barium lutetium oxide (Ba₃Lu₂O₆) (I4/mmm), (1 0 3) slab, Ba termination above 2 O, from the bulk band edges; HSE; E_vac − E_CBM 0.18 eV
(1 1 0)-oriented Mg₃BN₃ surface (P4/mmm), 8.7 Å film; DFT-LDA; E_vac − E_CBM 3.54 eV
(0 1 0)-oriented In₃Al₂P₄As surface (Imm2), 6.1 Å film; HISS; E_vac − E_CBM 4.75 eV
cesium beryllium bromide (CsBeBr₃) (Cmc2₁), (0 1 0) slab, 7.1 Å film; N12-SX; E_vac − E_CBM 1.30 eV
(01-12)-oriented 21R-SiC surface, C termination above Si and C, from the bulk band edges; r²SCAN; E_vac − E_CBM 3.92 eV [lab value: SiC (6H, P63mc): surface electron affinity 3.9 eV]
Zn₂(BO₃)(OH) (P2₁), (1 0 -1) slab, OH termination above Zn, from the bulk band edges; r²SCAN; E_vac − E_CBM 2.07 eV
barium antimonide (Ba₅Sb₄) (Cmce), (0 0 1) slab, 2 Ba termination above Sb, from the bulk band edges; HSE; E_vac − E_CBM 1.67 eV
calcium gallium oxide (Ca₃Ga₂O₆) (I4/mmm), (1 0 1) slab, 7.4 Å film; r²SCAN; E_vac − E_CBM 3.10 eV
(1 1 0)-oriented Ba₅SiO₄Br₆ surface (C2/c), a half layer of Br termination above Br and Ba, from the bulk band edges; HSE; E_vac − E_CBM 0.89 eV
ZnBeSe2 (Pna21), (110) surface, ending in Zn over Se, from the bulk band edges; r²SCAN; E_vac − E_CBM 2.86 eV
(1 1 -1)-oriented Cu₂Ga₂Te₃S surface (C2), Cu termination above Te, from the bulk band edges; r2SCAN+rVV10; E_vac − E_CBM 4.05 eV
Ge₂PtS₂Te₂, neutral Ge_Pt defect in a sheet, 35-atom cell; HSE; E_vac − E_CBM 5.03 eV